CaPbSeO6 in P312; SevenNet-0 (machine-learned potential); unit cell volume (Z = 1) 124.4 Å³
tetragonal GeS2 in I-42d; DFT (r2SCAN); unit cell volume (12 atoms) 289.3 Å³
A-type yttrium(III) oxide; DFT (r2SCAN); unit cell volume 67.66 Å³; number of formula units Z 1
BiKP2Se6 in P21; r2SCAN+rVV10; unit cell volume 540.0 Å³; number of formula units Z 2
SrMgC2O6 in Pmc21; DFT (PBE); unit cell volume 233.6 Å³; number of atoms in the cell 20; volume per atom 11.68 Å³
Mn$_{4}$STe$_{3}$ in No. 160; DFT (PBEsol) (remark: not the ground state); unit cell volume (hexagonal axes, 24 atoms) 653.2 Å³; volume per atom 27.22 Å³
KAcS$_{2}$ (potassium actinium sulfide) in No. 194; hybrid DFT (HSE06); unit cell volume (Z = 2) 251.3 Å³
ReWS$_{4}$ (rhenium tungsten sulfide) in No. 187; PBE+D3(BJ); unit cell volume (Z = 1) 102.7 Å³